Q: What does r2SCAN meta-GGA give for cubic CoFeScTa (F-43m)?
A: The unit cell volume is 234.2 Å³ and the number of atoms in the cell is 16.

Task: estimate the r2SCAN meta-GGA result for trigonal AlB2P3 (P3m1).
Answer: unit cell volume (6 atoms) 86.68 Å³

Task: estimate the r2SCAN+rVV10 result for tetragonal AuPS4Zn (I-4).
Answer: unit cell volume (Z = 2) 296.4 Å³

Q: What does PET-MAD-S 1.6 (machine-learned potential) give for tetragonal AuNaS2 (I4_1/amd)?
A: The unit cell volume is 314.7 Å³, the number of formula units Z is 4 and the volume per atom is 19.67 Å³.

Task: estimate the PET-MAD-S 1.6 (machine-learned potential) result for monoclinic NbV7W6 (Pm).
Answer: unit cell volume 208.0 Å³ and number of atoms in the cell 14

Q: What does MACE-MPA-0 (machine-learned potential) give for orthorhombic AgCuO8Sr2Y2 (Amm2)?
A: The unit cell volume (Z = 2) is 380.0 Å³.

Q: What does HISS give for Ti2Cd (P63/mmc) (remark: doubtful: the run may have ended in a false, metastable or unconverged electronic or spin state)?
A: The unit cell volume is 112.9 Å³ and the number of formula units Z is 2.

Q: What does EAM (force field) give for Ti2FePd9 (P4/mmm)?
A: The unit cell volume is 181.6 Å³ and the number of formula units Z is 1.

Q: What does r2SCAN meta-GGA give for orthorhombic tin(IV) oxide (Pbca)?
A: The unit cell volume (24 atoms) is 303.1 Å³ and the volume per atom is 12.63 Å³.

Task: estimate the revPBE result for hexagonal tantalum monophosphide (P-6m2).
Answer: unit cell volume (Z = 1) 32.17 Å³

Task: estimate the HSE06 hybrid DFT result for Nb2Cr3Co (R-3m).
Answer: unit cell volume (hexagonal axes) 236.9 Å³ and number of atoms in the cell 18

Task: estimate the r2SCAN+rVV10 result for tetragonal AlKSi (P4/nmm).
Answer: unit cell volume (Z = 2) 146.7 Å³

Task: estimate the r2SCAN meta-GGA result for tetragonal Cu5Ir (P4/mmm).
Answer: unit cell volume (6 atoms) 72.20 Å³

Q: What does GGA-PBEsol give for orthorhombic AlCuTi2 (Cmmm)?
A: The unit cell volume is 118.3 Å³ and the number of formula units Z is 2.

Q: What does r2SCAN meta-GGA give for orthorhombic Ag3Pt5 (Cmmm)?
A: The unit cell volume is 254.1 Å³ and the number of formula units Z is 2.

Task: estimate the vdW-DF3-opt1 result for Hf2TaS5Te (P3m1).
Answer: unit cell volume 196.8 Å³ and number of formula units Z 1